Simulation summary

Q: What does r2SCAN give for Hf3NiPd3As4 (Pm) (at 600 K)?
A: The frequency below which heat is carried (50%) is 41 cm-1 and the frequency below which heat is carried (90%) is 82 cm-1.

Q: What does r2SCAN give for ordered GaSb0.125As0.875 (F-43m, no. 216) (at 300 K)?
A: The frequency below which heat is carried (50%) is 51 cm-1 and the frequency below which heat is carried (90%) is 113 cm-1.

Task: estimate the r2SCAN+rVV10 result for K3BS3 (P2_1/c, no. 14) (at 300 K).
Answer: frequency below which heat is carried (50%) 35 cm-1 and frequency below which heat is carried (90%) 124 cm-1

Task: estimate the r2SCAN+rVV10 result for Hg2WO4 (C2/c) (at 600 K).
Answer: frequency below which heat is carried (50%) 33 cm-1 and frequency below which heat is carried (90%) 354 cm-1

Task: estimate the r2SCAN+U result for CrRhGeO6 (P4_2nm, no. 102) (at 600 K).
Answer: frequency below which heat is carried (50%) 104 cm-1 and frequency below which heat is carried (90%) 222 cm-1

Task: estimate the r2SCAN result for Fe13Ge3 (Pm-3m, no. 221) (at 300 K).
Answer: frequency below which heat is carried (50%) 87 cm-1 and frequency below which heat is carried (90%) 228 cm-1

Q: What does r2SCAN give for HfTa(PO4)3 (R3c, no. 161) (at 300 K)?
A: The frequency below which heat is carried (90%) is 220 cm-1.

Task: estimate the r2SCAN+rVV10 result for MgSnAsP (I2_12_12_1, no. 24) (at 600 K).
Answer: frequency below which heat is carried (50%) 39 cm-1 and frequency below which heat is carried (90%) 94 cm-1

Task: estimate the r2SCAN result for Rb2LiAsO4 (Cmc2_1, no. 36) (at 300 K).
Answer: frequency below which heat is carried (50%) 43 cm-1 and frequency below which heat is carried (90%) 147 cm-1

Q: What does r2SCAN+U give for Ca6MnO8 (Fm-3m, no. 225) (at 600 K)?
A: The frequency below which heat is carried (50%) is 86 cm-1 and the frequency below which heat is carried (90%) is 251 cm-1.

Task: estimate the r2SCAN result for larnite (Ca2SiO4) (at 300 K).
Answer: frequency below which heat is carried (50%) 81 cm-1 and frequency below which heat is carried (90%) 256 cm-1

Task: estimate the r2SCAN+rVV10 result for Sr3GeO (Pnma, no. 62) (at 300 K).
Answer: frequency below which heat is carried (50%) 50 cm-1 and frequency below which heat is carried (90%) 204 cm-1